Calculated properties

[DFT-LDA] monoclinic HgV (space group #11) (remark: doubtful): N(E) within ~0.2 eV of EF = 1.061 states/eV per atom
[r²SCAN+rVV10 with HSE06 band edges] Pt(111) on BaO-ended BaTiO3(001) (cubic perovskite structure): electron injection barrier = 2.56 eV